Computed values

## a-Ge24Sb15Se40Te21
r²SCAN+rVV10 results
remark: a learned potential made the glass
high-frequency relative permittivity (ε∞): 11.0
εs: 21.0

## amorphous Zn42Ge30W20In8 oxide
r²SCAN+rVV10 results
remark: a learned potential made the glass
high-frequency relative permittivity (ε∞): 3.62
εs: 11.2

## a-Ge34Sb34Se32
r²SCAN+rVV10 results
remark: a learned potential made the glass
high-frequency relative permittivity (ε∞): 20.1
εs: 37.1

## a-Si0.72Ca0.28O1.72
r²SCAN+rVV10 results
remark: a learned potential made the glass
high-frequency relative permittivity (ε∞): 2.47
εs: 6.41

## a-Ge26S22Se52
r²SCAN+rVV10 results
remark: a learned potential made the glass
high-frequency relative permittivity (ε∞): 5.52
εs: 7.24

## a-La0.3Zr0.29Al0.24Hf0.17O1.73
r²SCAN+rVV10 results
remark: a learned potential made the glass
high-frequency relative permittivity (ε∞): 4.05
εs: 20.0

## a-Si0.52N0.34H0.14 (2.393 g/cc)
r²SCAN+rVV10 results
remark: a learned potential made the glass
high-frequency relative permittivity (ε∞): 7.04
εs: 10.1

## a-Zr0.5Ti0.33W0.17O2.17
r²SCAN+rVV10 results
remark: a learned potential made the glass
high-frequency relative permittivity (ε∞): 4.85
εs: 23.9

## a-(CaO)0.504(Al2O3)0.273(BaO)0.092(Y2O3)0.022(B2O3)0.048(MgO)0.062
r²SCAN+rVV10 results
remark: a learned potential made the glass
high-frequency relative permittivity (ε∞): 2.97
εs: 11.1

## a-Sn0.46Ga0.34In0.2O1.73
r²SCAN+rVV10 results
remark: a learned potential made the glass
high-frequency relative permittivity (ε∞): 4.18
εs: 15.2

## amorphous Zr32Ge5Te63 oxide
r²SCAN+rVV10 results
remark: a learned potential made the glass
high-frequency relative permittivity (ε∞): 4.29
εs: 20.8

## a-Ta0.16Zr0.15La0.05Te0.64O2.055
r²SCAN+rVV10 results
remark: a learned potential made the glass
high-frequency relative permittivity (ε∞): 4.38
εs: 20.3

## a-Al0.76Ti0.24O1.62
r²SCAN+rVV10 results
remark: a learned potential made the glass
high-frequency relative permittivity (ε∞): 3.46
εs: 13.0

## amorphous Ge28Si20Te30Se22
r²SCAN+rVV10 results
remark: a learned potential made the glass
high-frequency relative permittivity (ε∞): 10.7
εs: 16.6

## amorphous Sn25.2In8Ga1.7O65
r²SCAN+rVV10 results
remark: a learned potential made the glass
high-frequency relative permittivity (ε∞): 4.30
εs: 14.1

## a-In0.64Sn0.36O1.68
r²SCAN+rVV10 results
remark: a learned potential made the glass
high-frequency relative permittivity (ε∞): 4.40
εs: 15.2